{"formula": "C15 Laves phase GdRu2", "sg": "Fd-3m", "xc": "r²SCAN", "5d orbital population per Gd atom (occupied states)": 2.1, "occupied Gd 5d band center relative to the Fermi level [eV]": -2.31, "4f orbital population per Gd atom (occupied states)": 7.0, "occupied Gd 4f band center relative to the Fermi level [eV]": -4.74, "4d orbital population per Ru atom (occupied states)": 7.2, "occupied Ru 4d band center relative to the Fermi level [eV]": -2.43}
{"formula": "Au7Zn2Ga2", "sg": "Imm2", "xc": "r²SCAN", "interband imaginary permittivity ε″ at 0.5 eV": 162, "interband imaginary permittivity ε″ at 0.75 eV": 58, "interband imaginary permittivity ε″ at 1 eV": 35, "interband imaginary permittivity ε″ at 1.25 eV": 26, "interband imaginary permittivity ε″ at 1.5 eV": 21, "interband imaginary permittivity ε″ at 2 eV": 14}
{"formula": "monoclinic HfO6Sr2Y", "sg": "P21/c, no. 14", "xc": "r²SCAN", "total magnetic moment per atom [μB/atom]": 0.1}
{"formula": "monoclinic K3PaS6Sn2", "sg": "C2/m, no. 12", "case": "protactinium-on-tin antisite, in the growth that favours it most", "xc": "r2SCAN+rVV10 with HSE06 band edges", "remark": "further charges may be stable", "formation energy in the +3 charge state with the Fermi level at the valence band maximum [eV]": -1.53, "formation energy in the +2 charge state with the Fermi level at the valence band maximum [eV]": -1.07, "formation energy in the +1 charge state with the Fermi level at the valence band maximum [eV]": 0.12, "formation energy in the 0 charge state with the Fermi level at the valence band maximum [eV]": 1.19}